Simulation summary

With r²SCAN+rVV10, we obtain for Zn(HSeO3)2·2H2O (P21/c) an electrons per atom (filled shells, Zn 3d) of 10, a band centre from the valence band top (filled shells, Zn 3d) of -3.62 eV, an electrons per atom (filled shells, H 1s) of 0.4, a band centre from the valence band top (filled shells, H 1s) of -6.86 eV, an electrons per atom (filled shells, Se 4p) of 2.1 and a band centre from the valence band top (filled shells, Se 4p) of -4.73 eV.
Calculations on Ag8Au2Sn (#12) with r2SCAN yield a volume of 17.9 Å³/atom.
With PET-OMAD-S (machine-learned potential), we obtain for ordered Mg0.5Cd0.5PtIn (#115) a shear modulus (Hill average) of 19.88 GPa, a Young's modulus (Hill average) of 55.61 GPa, an elastic constant C11 of 116.3 GPa, an elastic constant C12 of 78.85 GPa, an elastic constant C13 of 78.20 GPa and an elastic constant C33 of 118.9 GPa.
Calculations on Pmmn Ag3Sn(001) on Fm-3m LiBr(100) with r²SCAN+rVV10 with HSE06 band edges (remark: this method failed a lab check: a barrier's change between two metals on one substrate) yield an electron barrier of 2.86 eV and a hole barrier of 3.27 eV.
With r2SCAN, we obtain for ScNbC (Pmmn) a resistivity times mean free path along worst axis of 79.9 ×10⁻¹⁶ Ω m².
With r²SCAN with HSE06 band edges, we obtain for Ho on Ca's site in CaZrV2O8 (I-4m2) (in the growth that favours it most) (remark: further charges may be stable) a formation energy with Fermi level at valence band top (charge +1) of -3.02 eV and a formation energy with Fermi level at valence band top (charge 0) of 0.49 eV.
Calculations on AgAlSiTe4 (I-4) with r²SCAN with the gap of HSE06, with independent particles yield a highest principal refractive index at 532 nm of 3.49.
With r²SCAN+rVV10, we obtain for Y6Sn2BiTe3 (#12) a states at the Fermi level per eV per atom of its element (Te 5p) of 0.043.
Calculations on CoCuIn3 (P3m1) (+1% biaxial strain in the (11-20) plane) with HSE06 yield a theoretical band gap of 0.00 eV.
Calculations on conduction electrons in rhombohedral strontium uranate with HSE06 with spin–orbit coupling (remark: The electrons are so heavy that they may hop rather than move in bands, which the calculation assumes) yield a Seebeck coefficient at 600 K (doping 1e+18 per cm³) of -856 μV/K, a Seebeck coefficient at 600 K (doping 1e+19 per cm³) of -658 μV/K, a Seebeck coefficient at 600 K (doping 1e+20 per cm³) of -459 μV/K and a Seebeck coefficient at 600 K (doping 1e+21 per cm³) of -260 μV/K.
Calculations on Rb3NbTeS3 (#216) with DD-RSH-CAM with spin-orbit coupling yield a theoretical band gap of 3.28 eV.
With r2SCAN, we obtain for Sr2ScTaS6 (P21/c) a distance to the next valence band of 0.00 eV.